DFT results

Within a learned potential, harmonic, at constant volume, without any electrons' part, on a structure that the potential relaxed and DFT didn't, BaMo2O7 (Cmc21) is found to have a harmonic heat capacity at 298 K by a learned potential of 187 J/(mol K).

La3MgIn2 (P4/mmm) was studied in r²SCAN, where its convex hull distance ΔE_hull equals 51 meV/atom, its cohesive energy E_c equals 3.52 eV atom⁻¹, its DOS at the Fermi level equals 0.74 per eV per atom, its bare linear specific-heat coefficient γ_b equals 10.38 mJ/(mol K²) and its crystal density equals 5.92 g/cm³.